Task: estimate the r2SCAN+rVV10 result for glassy Ge42Sb24Se23Te11 (remark: a learned potential made the glass).
Answer: harmonic heat capacity (100 K) 0.198 J/(g K), harmonic heat capacity (150 K) 0.232 J/(g K), harmonic heat capacity (200 K) 0.247 J/(g K), harmonic heat capacity (250 K) 0.255 J/(g K), harmonic heat capacity (300 K) 0.260 J/(g K) and harmonic heat capacity (400 K) 0.265 J/(g K)

Q: What does HSE06 give for KO6PtTe (P312, no. 149)?
A: The calculated least direct gap is 1.15 eV.

Q: What does r2SCAN+rVV10 give for C11H20AuClN4O (P-1, no. 2)?
A: The mean electron effective mass is 1.50 electron masses.

Q: What does r2SCAN give for Ag6BiF12 (P-1, no. 2)?
A: The rms displacement along one axis at 298 K (Ag) is 0.145 Å, the rms displacement along one axis at 298 K (Bi) is 0.118 Å and the rms displacement along one axis at 298 K (F) is 0.181 Å.

Task: estimate the r2SCAN result for Ba2SrRe2O9 (R-3m).
Answer: formation energy -2.52 eV per atom

Q: What does r2SCAN+rVV10 give for C10H10Cl2O3 (P2_1, no. 4)?
A: The electrons per atom (filled shells, C 2p) is 2.7, the band centre from the valence band top (filled shells, C 2p) is -4.78 eV, the electrons per atom (filled shells, H 1s) is 0.6, the band centre from the valence band top (filled shells, H 1s) is -5.36 eV, the electrons per atom (filled shells, O 2p) is 4.7 and the band centre from the valence band top (filled shells, O 2p) is -3.58 eV.

Q: What does r2SCAN give for Au3Al on amorphous ZrO2 (remark: a learned potential made the glass)?
A: The work function of the parted electrode is 4.51 eV and the unrelaxed work of separation is 1.59 J/m².

Task: estimate the r2SCAN result for Ag2SiTe4Zn (I-4, no. 82) (temperature: 300).
Answer: lattice thermal conductivity in its best direction at 300 K by the Boltzmann equation in r2SCAN 1.25 W/(m K), mean lattice thermal conductivity with one isotope of each element at 300 K by the Boltzmann equation in r2SCAN 1.26 W/(m K), share of the heat-carrying phonons' scattering that is by four-phonon collisions at 300 K by the Boltzmann equation in r2SCAN 22.5 %, free path beyond which half of the heat is carried at 300 K by the Boltzmann equation in r2SCAN 63.9 nm, lattice thermal conductivity along a at 300 K by the Boltzmann equation in r2SCAN 1.25 W/(m K) and lattice thermal conductivity along b at 300 K by the Boltzmann equation in r2SCAN 1.25 W/(m K)